Br3Ca3Sb in Pm-3m, No. 221 | HSE06 | calculated energy band gap 2.45 eV
Ba2SiP2 in P21/c, holes | HSE06 with spin–orbit coupling | peak τ-scaled power factor σS²/τ at 300 K under the constraint abs(S) ≥ 100 μV K⁻¹ 3.4 ×10¹⁰ W/(m K² s)